DFT results

NaGeSi2As3 [P63]
functional: r²SCAN
largest coupling of a longitudinal thickness vibration: 6.2 %
largest longitudinal piezoelectric strain coefficient: 13.5 pC/N
largest longitudinal piezoelectric stress coefficient: 0.96 C/m²
largest transverse coefficient e31,f of a clamped film: 0.35 C/m²
largest longitudinal piezoelectric voltage coefficient: 71.3 mV m/N
largest harvesting figure e31,f²/ε: 0.7 GPa